DFT results

InAg2SrF8 (P-1) was studied in r2SCAN meta-GGA, where its average Bader charge of Ag equals 1.08 e, its average Bader charge of Sr equals 1.73 e, its average Bader charge of In equals 2.20 e and its average Bader charge of F equals -0.76 e.
C14H14ClN3O (P-1) was studied in r²SCAN+rVV10, where its average Bader charge of C equals 0.26 e, its average Bader charge of H equals 0.14 e, its average Bader charge of O equals -1.26 e, its average Bader charge of N equals -1.34 e and its average Bader charge of Cl equals -0.26 e.
Within r²SCAN+rVV10, RbCsGeOSeS (C2/m) is found to have an average Bader charge of Cs of 0.83 e, an average Bader charge of Rb of 0.82 e, an average Bader charge of Ge of 1.73 e, an average Bader charge of O of -1.30 e, an average Bader charge of Se of -0.99 e and an average Bader charge of S of -1.08 e.
Within r²SCAN+rVV10, IrSrSb2 (Immm) is found to have an average Bader charge of Sr of 1.38 e, an average Bader charge of Ir of -1.17 e and an average Bader charge of Sb of -0.10 e.
IrRuY2 (P4/mmm) was studied in r2SCAN meta-GGA, where its average Bader charge of Y equals 1.60 e, its average Bader charge of Ru equals -1.48 e and its average Bader charge of Ir equals -1.72 e.
Within r2SCAN meta-GGA, ordered SrAu2Sn0.5Si1.5 (P-4m2) is found to have an average Bader charge of Sr of 1.43 e, an average Bader charge of Au of -1.03 e, an average Bader charge of Sn of 0.40 e and an average Bader charge of Si of 0.28 e.
ULa3Cs3Te8 (R-3m) was studied in r²SCAN+rVV10, where its average Bader charge of Cs equals 0.78 e, its average Bader charge of La equals 1.76 e, its average Bader charge of U equals 1.82 e and its average Bader charge of Te equals -1.18 e.
ZnNb4GeC2 (P-6m2) was studied in r2SCAN meta-GGA, where its average Bader charge of Nb equals 1.33 e, its average Bader charge of Zn equals -0.65 e, its average Bader charge of Ge equals -0.91 e and its average Bader charge of C equals -1.88 e.
ordered SrIn0.5Ga1.5 (Cm) was studied in r2SCAN meta-GGA, where its average Bader charge of Sr equals 1.31 e, its average Bader charge of In equals -0.62 e and its average Bader charge of Ga equals -0.66 e.
HfMn2Se4 (P4122) was studied in r2SCAN meta-GGA, where its average Bader charge of Mn equals 1.18 e, its average Bader charge of Hf equals 2.14 e and its average Bader charge of Se equals -1.12 e.
Within r2SCAN meta-GGA, α-FeP4 is found to have an average Bader charge of Fe of 0.38 e and an average Bader charge of P of -0.09 e.
ordered Sr0.5Ca0.5Ag (Pmma) was studied in r2SCAN meta-GGA, where its average Bader charge of Sr equals 1.30 e, its average Bader charge of Ca equals 1.34 e and its average Bader charge of Ag equals -1.32 e.
V2NpCsO8 (C2/m) was studied in r²SCAN+U, where its average Bader charge of Cs equals 0.92 e, its average Bader charge of Np equals 2.85 e, its average Bader charge of V equals 2.28 e and its average Bader charge of O equals -1.04 e.
Within r²SCAN+rVV10, C20H10F2N2O2 (P21/c) is found to have an average Bader charge of C of 0.24 e, an average Bader charge of H of 0.18 e, an average Bader charge of O of -1.22 e, an average Bader charge of N of -1.37 e and an average Bader charge of F of -0.69 e.
Sc3S (Cmcm) was studied in r2SCAN meta-GGA, where its average Bader charge of S equals -1.81 e.
Within r2SCAN meta-GGA, Y8C3NSe4 (R-3m) is found to have an average Bader charge of Y of 1.84 e, an average Bader charge of C of -2.32 e, an average Bader charge of N of -2.01 e and an average Bader charge of Se of -1.44 e.